Computed values

## Ti3O4 (titanium oxide) in I4/mmm, #139
DFT-r2SCAN results
D_calc: 4.97 g/cc
decomposition energy ΔEd (compound minus competing phases): 40 meV/atom
crystal binding energy relative to isolated atoms: 6.65 eV atom⁻¹
density of states at the Fermi level: 0.30 per eV per atom

## cobalt metal in P6_3/mmc, #194, transition: Curie
LDA force theorem, Monte Carlo results
Curie temperature from the magnetic force theorem: 1165 K
experimental value: Co (fcc, Fm-3m): Curie temperature 1404 K

## RbPS2Cl2 in C2/c, #15
r2SCAN+rVV10 results
net magnetic moment μ: 0.00 μB/atom

## CaThAs2O8 in I-4m2, #119
DFT-HSE06 results
calculated energy band gap: 6.06 eV

## chromium antimonate in Cmmm, #65
r2SCAN+rVV10 results
D_calc: 6.15 g/cc
decomposition energy ΔEd (compound minus competing phases): 10 meV/atom
crystal binding energy relative to isolated atoms: 5.00 eV atom⁻¹

## intermetallic Ti3Ru4Sn4 in R-3m, #166
DFT-r2SCAN results
V/N: 18.9 Å3/atom

## LiMn2F5 (lithium manganese fluoride) in Cmcm, #63
r2SCAN+U results
V/N: 13.5 Å3/atom

## KBiCdO4 (potassium bismuth cadmium oxide) in P2_1/m, #11
r2SCAN+rVV10 results
incompressibility: 59 GPa

## intermetallic CeRh4In3 in Cmmm, #65
DFT-PBE results
V/N: 18.0 Å3/atom

## Rb2NiFeCl6 (rubidium nickel iron chloride) in P4/mmm, #123
r2SCAN+U+rVV10 results
net magnetic moment μ: 0.00 μB/atom

## bcc elemental sodium, sheared by +1.12% between the [110] and [001] axes
DFT-PBE results
DOS near EF (about ±0.2 eV): 0.457 states/eV per atom
average band velocity magnitude at EF: 10.73 10⁵ m/s
isotropically averaged Drude plasma energy: 6.049 eV
product of resistivity and electron mean free path, averaged over directions: 13.93 10⁻¹⁶ Ω m²
strain energy Es: 0.043 meV/atom
shear stress σs: 0.052 GPa
experimental value: unstrained Na (bcc, Im-3m): plasma energy 5.71 eV (optical)

## SrCaTi2O6 (strontium calcium titanium oxide) in P4/mmm, #123
DFT-r2SCAN results
V/N: 11.7 Å3/atom

## B2NP in P3m1, #156, ε_biax = +0.75% in the (0001) plane
DFT-PBEsol results
calculated Eg^dir: 0.862 eV

## hcp rhenium, ε_biax = -2.4% in the (0001) plane
DFT-r2SCAN results
lowest zone-center optical phonon frequency (negative if imaginary): 87.66 1/cm

## SrScAlO4 (strontium scandium aluminum oxide) in Pnma, #62
DFT-r2SCAN results
D_calc: 3.77 g/cc
decomposition energy ΔEd (compound minus competing phases): 33 meV/atom
crystal binding energy relative to isolated atoms: 6.42 eV atom⁻¹

## CuNi4O5 (copper nickel oxide) in C2/m, #12
DFT-r2SCAN results
highest magnetic moment on any atom: 1.57 μB
magnetisation μ0M: 0.00 T
energy of the lowest non-ferromagnetic order relative to the ferromagnetic state: -94 meV per magnetic atom

## CrKPO4 in Pmn2_1, #31
r2SCAN+U results
remark: the magnetic order is undecided
highest magnetic moment on any atom: 3.13 μB
magnetisation μ0M: 0.44 T
energy of the lowest non-ferromagnetic order relative to the ferromagnetic state: 0.0 meV per magnetic atom

## AlGaNAs in Pmm2, #25, C atom occupying a N lattice site, x_C = 12.5%
DFT-PBE results
lattice constant a: 3.472 angstrom
b: 3.668 angstrom
c-axis lattice parameter: 5.229 angstrom
average distance from the dopant site to its 4 nearest neighbors: 2.027 angstrom
change in average atomic volume: 0.406 %

## HfRu2IrO8 (hafnium ruthenium iridium oxide) in C2/m, #12, +2.4% [100] uniaxial strain
SCAN results
DOS near EF (about ±0.4 eV): 0.590 states/eV per atom

## YAlN2 in P3m1, +1% biaxial strain in the (0001) plane
PBEsol on HSE06 bands+SOC results
isotropically averaged electron mobility μe at 300 K: 346.5 cm² V⁻¹ s⁻¹
μn (∥ strain plane, avg., 300 K): 395.0 cm² V⁻¹ s⁻¹
mobility of electrons along the normal to the strained plane at T = 300 K: 249.6 cm² V⁻¹ s⁻¹

## cubic cadmium(II) sulfide in F-43m, #216
HSE06@PBE results
calculated energy band gap: 2.04 eV
experimental value: band gap 2.42 eV (sphalerite, 298 K)

## Li3NaSiS4 in Cc, #9
r2SCANh results
net magnetic moment μ: 0.00 μB/atom

## Lu2PBr2 in P-3m1, #164
r2SCAN+rVV10 results
intermediate principal plasma energy normalized to the largest: 1

## Sc2BPS6 in R3
r2SCAN+rVV10 results
D_calc: 2.69 g/cc
crystal binding energy relative to isolated atoms: 4.97 eV atom⁻¹

## HgNaPO4 in Cmcm, #63
DFT-r2SCAN results
remark: without LO-TO splitting
highest-frequency Γ mode without LO–TO splitting: 1067 1/cm

## LaNi2P2 (lanthanum nickel phosphide) in I4/mmm, #139
DFT-PBE results
net magnetic moment μ: 0.00 μB/atom

## Cs2PbCuCl6 (cesium lead copper chloride) in I4/mmm, #139
r2SCAN+rVV10 results
highest magnetic moment on any atom: 0.37 μB
magnetisation μ0M: 0.00 T
energy of the lowest non-ferromagnetic order relative to the ferromagnetic state: -15 meV per magnetic atom

## gamma-GaSe in R3m
an independent-particle absorption spectrum (r2SCAN, shifted to HSE06's gap) results
ε∞ (IPA): 6.79
zero-frequency birefringence at the independent-particle level: 0.089
long-wavelength refractive index (IPA): 2.61
spread of the absorption onset energy E_onset between polarisations: 1.12 eV
calculated offset of the absorption edge above Eg: 0.27 eV
experimental value: GaSe (phase not stated): electronic permittivity 7.443 (high frequency), size of the birefringence 0.35 (at 1000 nm, approximate value), refractive index 2.75 (single crystal, at 1547 nm)

## Ba2BiI (barium bismuth iodide) in R-3m, #166
DFT-r2SCAN results
D_calc: 5.34 g/cc
crystal binding energy relative to isolated atoms: 3.50 eV atom⁻¹

## YGa2 in P6/mmm
DFT-PBEsol results
Debye temperature from elastic constants: 370.8 K

## CoTeSeCl in C2/m, #12
r2SCAN+rVV10, for the best-conducting or the mean polarisation results
lowest plasmon resonance energy (max-conductivity or avg. polarization): 21.66 eV

## C14 Laves phase Na2Ba in P63/mmc, wavelength: 633, thickness: 10
r2SCAN, from the optical spectrum results
conduction-electron plasma energy: 2.24 eV